Simulation summary

| compound | space group | functional | heat of formation [eV atom⁻¹] |
|---|---|---|---|
| tetragonal ZrAu3NaTe4 | P-42m, no. 111 | PET-MAD-S 1.6 (machine-learned potential) | -0.4 |